Simulation summary

Within SevenNet-l3i5 (machine-learned potential), zirconium niobium oxide (ZrNbO$_4$) (I$\bar{4}$m2) is found to have an enthalpy of formation of -2.83 eV atom⁻¹.

Within r²SCAN, lithium zinc aluminum sulfide (LiZn$_2$AlS$_4$) (Pmn2$_1$) is found to have an enthalpy of formation of -1.22 eV atom⁻¹.

HfMo$_2$Se$_4$Te$_2$ (P3m1) was studied in HSE06 (remark: doubtful: it includes the strain energy of another functional's geometry), where its enthalpy of formation equals -0.75 eV atom⁻¹.

Sc4RhCo2Cd (R-3m) was studied in HSE06 (remark: doubtful), where its enthalpy of formation equals -0.62 eV atom⁻¹.

Na4Er3BiS8 (R-3m) was studied in r²SCAN, where its enthalpy of formation equals -1.83 eV atom⁻¹.

Within r2SCAN+D3(BJ)-ATM, calcium zirconium oxide (Ca$_2$ZrO$_4$) (Pbam) is found to have an enthalpy of formation of -3.54 eV atom⁻¹.

lithium palladium hydride (Li$_4$PdH$_5$) (I4/m) was studied in r²SCAN, where its enthalpy of formation equals -0.38 eV atom⁻¹.

C15H19N (P-1) was studied in r2SCAN+rVV10, where its enthalpy of formation equals -0.06 eV atom⁻¹.

intermetallic BaCaCuAg (Amm2) was studied in r2SCAN+SOC, where its enthalpy of formation equals -0.12 eV atom⁻¹.

Mg$_4$InPTe$_4$ (P2$_1$) was studied in HSE06, where its enthalpy of formation equals -0.86 eV atom⁻¹.

Within r2SCAN+rVV10, thallium gold selenide (Tl$_4$Au$_6$Se$_5$) (P31m) is found to have an enthalpy of formation of -0.20 eV atom⁻¹.

NiCu2 (P-3m1) was studied in PBEsol, where its enthalpy of formation equals 0.00 eV atom⁻¹.